First-principles data

compound & symmetry & system & theory & average surface energy [J/m^2] & directionally averaged mean tensile surface stress f [N/m] \\
\hline
Ba$_{3}$Gd$_{4}$O$_{9}$ & R3, rhombohedral & (10$\bar{1}$4) surface, O-terminated, with Ba beneath and, on the other side, Gd-terminated, with O beneath & r2SCAN meta-GGA & 1.05 & 0.5 \\